Simulation summary

With HSE06, we obtain for the vacancy (VGe) in type-II clathrate Ge (Fd-3m) (8a site at (0.12, 0.12, 0.12)) (remark: In silicon so small a cell misses the pairing of the vacancy's bonds, so +1 comes out stable, which it isn't, and in r2SCAN the levels were 0.4 eV off) a (2+/1+) charge transition level above the VBM of 0.54 eV, a (2+/1+) charge transition level below the CBM of 0.88 eV, a (1+/0) charge transition level above the VBM of 0.56 eV and a donor ionization energy (1+/0) of 0.86 eV.
Calculations on a Cr interstitial defect ($\mathrm{Cr_{i}}$) in tetragonal PbTiO$_3$ with r²SCAN with HSE06 band edges (remark: further charges may be stable) yield a (6+/4+) charge transition level above the VBM of 0.12 eV, a (6+/4+) charge transition level below the CBM of 2.94 eV, a (4+/3+) charge transition level above the VBM of 0.25 eV, a (4+/3+) charge transition level below the CBM of 2.81 eV, a (3+/2+) charge transition level above the VBM of 0.85 eV and a (3+/2+) charge transition level below the CBM of 2.21 eV.
Calculations on a Ta–Al defect pair (TaZr–AlZr) in monoclinic ZrO$_2$ with PBE0 yield a (1+/0) charge transition level above the VBM of 1.07 eV and an acceptor ionization energy (0/1−) of 5.20 eV.
With DD-RSH-CAM, we obtain for a missing Te atom (VTe) in MgSn$_5$Te$_6$ (C2/m) (8j, frac. coords. 0.24 0.16 0.24) (remark: further charges may be stable) a (2+/0) charge transition level above the VBM of 0.07 eV and a (2+/0) charge transition level below the CBM of 0.13 eV.
With DD-RSH-CAM, we obtain for a missing O atom (VO) in Ge(SeO$_3$)$_2$ (P2$_1$/c) (Wyckoff position 4e at (0.28, 0.16, 0.98)) (remark: further charges may be stable) a (2+/1+) charge transition level above the VBM of 2.63 eV, a (2+/1+) charge transition level below the CBM of 5.18 eV, a (1+/0) charge transition level above the VBM of 3.89 eV, a donor ionization energy (1+/0) of 3.91 eV, a (0/2−) charge transition level above the VBM of 6.09 eV and a (0/2−) charge transition level below the CBM of 1.72 eV.
With HSE06, we obtain for La on Ca's site in Ba2CaC6O6N6 (R-3) (remark: further charges may be stable) a (1+/1−) charge transition level above the VBM of 5.07 eV, a (1+/1−) charge transition level below the CBM of 0.96 eV, a (1−/3−) charge transition level above the VBM of 5.80 eV and a (1−/3−) charge transition level below the CBM of 0.23 eV.
With HSE06, we obtain for a missing Si atom (VSi) in 3C-SiC (remark: v_Si can rearrange into a lower defect) an acceptor ionization energy (0/1−) of 1.39 eV and a (0/1−) charge transition level below the CBM of 0.84 eV.
With r²SCAN with HSE06 band edges, we obtain for Co substituting for Ga (CoGa) in Ag$_2$GaBO$_4$ (I-4) (remark: further charges may be stable) a (1+/0) charge transition level above the VBM of 0.94 eV and a donor ionization energy (1+/0) of 1.14 eV.
Calculations on interstitial O in PbB4O7 (Pmn21) with DD-RSH-CAM yield a (2+/1+) charge transition level above the VBM of 0.64 eV, a (2+/1+) charge transition level below the CBM of 6.23 eV, a (1+/0) charge transition level above the VBM of 1.23 eV, a donor ionization energy (1+/0) of 5.65 eV, a (0/2−) charge transition level above the VBM of 3.92 eV and a (0/2−) charge transition level below the CBM of 2.96 eV.
With r²SCAN+rVV10 with HSE06 band edges, we obtain for a H interstitial defect ($\mathrm{H_{i}}$) in Ag$_2$In$_2$Se$_3$S (C2) a (1+/0) charge transition level above the VBM of 1.15 eV and a donor ionization energy (1+/0) of 0.01 eV.
Calculations on a missing O atom (VO) in erbium pyrogermanate (Er$_2$Ge$_2$O$_7$) (8b (0.03, 0.08, 0.87)) with HSE06 (remark: further charges may be stable; 4f levels left out) yield a (2+/0) charge transition level above the VBM of 2.88 eV and a (2+/0) charge transition level below the CBM of 2.90 eV.
Calculations on N substituting for O (NO) in R-Nb$_2$O$_5$ (lattice site 4i, frac. coords [0.15, 0, 0.51]) with r²SCAN with HSE06 band edges yield a (3+/2+) charge transition level above the VBM of 1.90 eV and a (3+/2+) charge transition level below the CBM of 1.83 eV.
With r²SCAN with HSE06 band edges, we obtain for N on O's site in Sr2Al2O5 (Ima2) (site 8c at 0.14 0.05 0.49) a (1+/0) charge transition level above the VBM of 0.81 eV, a donor ionization energy (1+/0) of 3.76 eV, an acceptor ionization energy (0/1−) of 1.97 eV and a (0/1−) charge transition level below the CBM of 2.60 eV.
Calculations on a H interstitial defect ($\mathrm{H_{i}}$) in Lu$_2$Sn$_2$O$_7$ (Fd-3m) with HSE06 yield a (1+/1−) charge transition level above the VBM of 3.52 eV and a (1+/1−) charge transition level below the CBM of 0.89 eV.
With HSE06, we obtain for Hf vacancy in HfZrO4 (P21) (remark: further charges may be stable) a (2+/1+) charge transition level above the VBM of 0.17 eV, a (2+/1+) charge transition level below the CBM of 5.56 eV, a (1+/0) charge transition level above the VBM of 1.17 eV, a donor ionization energy (1+/0) of 4.56 eV, an acceptor ionization energy (0/1−) of 1.68 eV and a (0/1−) charge transition level below the CBM of 4.06 eV.
Calculations on As on Si's site in Si2(CN2)N2 (Aea2) with HSE06 yield a (1+/1−) charge transition level above the VBM of 2.60 eV and a (1+/1−) charge transition level below the CBM of 3.19 eV.
Calculations on a missing Se atom (VSe) in HgZn$_3$Se$_4$ (Pmn2$_1$) (2a site at (0, 0.16, 0.4)) with HSE06 (remark: further charges may be stable) yield a (2+/0) charge transition level above the VBM of 0.75 eV and a (2+/0) charge transition level below the CBM of 0.94 eV.
Calculations on La substituting for Ca (LaCa) in SrCa$_2$O$_3$ (P-3m1) with r²SCAN with HSE06 band edges (remark: further charges may be stable) yield a (1+/0) charge transition level above the VBM of 4.97 eV and a donor ionization energy (1+/0) of 0.03 eV.
With DD-RSH-CAM, we obtain for a S-on-Si antisite defect (SSi) in GeSiS$_4$ (I-4) a (2+/1+) charge transition level above the VBM of 1.07 eV, a (2+/1+) charge transition level below the CBM of 3.27 eV, a (1+/0) charge transition level above the VBM of 1.81 eV, a donor ionization energy (1+/0) of 2.53 eV, an acceptor ionization energy (0/1−) of 2.75 eV and a (0/1−) charge transition level below the CBM of 1.59 eV.
With HSE06, we obtain for interstitial F next to interstitial F in bixbyite In2O3 (Ia-3) (remark: F_i–F_i(+1) can rearrange into a lower defect; F_i–F_i(0) can rearrange into a lower defect; F_i–F_i can rearrange into a lower defect) a (1+/0) charge transition level above the VBM of 0.24 eV and a donor ionization energy (1+/0) of 2.36 eV.
With r²SCAN+rVV10 with HSE06 band edges, we obtain for O substituting for P (OP) in SrCaP$_2$ (P-62m) (Wyckoff position 2e at (0, 0, 0.19)) an acceptor ionization energy (0/1−) of 0.06 eV and a (0/1−) charge transition level below the CBM of 1.07 eV.
With HSE06, we obtain for interstitial H in GeTa2O6 (Cc) a (1+/1−) charge transition level above the VBM of 2.72 eV and a (1+/1−) charge transition level below the CBM of 0.58 eV.
Calculations on a Sn–Be defect pair (SnC–BeC) in C (Fd-3m) with r²SCAN yield a (1+/0) charge transition level above the VBM of 0.20 eV, an acceptor ionization energy (0/1−) of 4.37 eV and a (1−/2−) charge transition level above the VBM of 4.78 eV.
With r²SCAN with HSE06 band edges, we obtain for an O interstitial ($\mathrm{O_{i}}$) in post-aragonite BaCO$_3$ (remark: further charges may be stable) an acceptor ionization energy (0/1−) of 2.06 eV, a (0/1−) charge transition level below the CBM of 4.42 eV, a (1−/2−) charge transition level above the VBM of 2.32 eV and a (1−/2−) charge transition level below the CBM of 4.15 eV.
Calculations on Al on Hf's site in Hf7TiO16 (P1) (site 1a at 0.01 0.52 0.06) with HSE06 yield a (1+/1−) charge transition level above the VBM of 1.14 eV and a (1+/1−) charge transition level below the CBM of 3.60 eV.
With HSE06, we obtain for N substituting for O (NO) in MgTi$_2$O$_2$(PO$_4$)$_2$ (P2$_1$/c) (Wyckoff position 4e at (0.26, 0.51, 0.18)) a (1+/0) charge transition level above the VBM of 1.51 eV, a donor ionization energy (1+/0) of 3.55 eV, an acceptor ionization energy (0/1−) of 2.31 eV and a (0/1−) charge transition level below the CBM of 2.76 eV.
Calculations on a Si-on-Be antisite defect (SiBe) in BaBe$_2$Si$_2$O$_7$ (Pmn2$_1$) with DD-RSH-CAM yield a (2+/0) charge transition level above the VBM of 6.89 eV, a (2+/0) charge transition level below the CBM of 2.98 eV, a (0/2−) charge transition level above the VBM of 8.26 eV and a (0/2−) charge transition level below the CBM of 1.60 eV.
Calculations on a H–O defect pair ($\mathrm{H_{i}}$–$\mathrm{O_{P}}$) in GaP with HSE06 yield a (2+/0) charge transition level above the VBM of 0.59 eV and a (2+/0) charge transition level below the CBM of 1.65 eV.
Calculations on a H interstitial defect ($\mathrm{H_{i}}$) in ZnP$_4$ (P4$_1$2$_1$2) with HSE06 yield a (1+/1−) charge transition level above the VBM of 1.08 eV and a (1+/1−) charge transition level below the CBM of 0.48 eV.
Calculations on a Sc interstitial ($\mathrm{Sc_{i}}$) in YSc$_5$N$_6$ (C2/m) with r²SCAN with HSE06 band edges (remark: further charges may be stable) yield a (3+/2+) charge transition level above the VBM of 0.95 eV, a (3+/2+) charge transition level below the CBM of 0.01 eV, a (2+/1+) charge transition level above the VBM of 0.95 eV, a (2+/1+) charge transition level below the CBM of 0.00 eV, a (1+/0) charge transition level above the VBM of 0.95 eV and a donor ionization energy (1+/0) of 0.00 eV.
Calculations on N substituting for O (NO) in BaSrZn$_2$O$_2$Se$_2$ (P3m1) (1c site (2/3, 1/3, 0.93)) with HSE06 yield a (1+/0) charge transition level above the VBM of 0.56 eV, a donor ionization energy (1+/0) of 2.57 eV, an acceptor ionization energy (0/1−) of 1.91 eV and a (0/1−) charge transition level below the CBM of 1.22 eV.
With HSE06, we obtain for a missing Se atom (VSe) in 2H-MoSe$_2$ an acceptor ionization energy (0/1−) of 0.83 eV and a (0/1−) charge transition level below the CBM of 0.58 eV.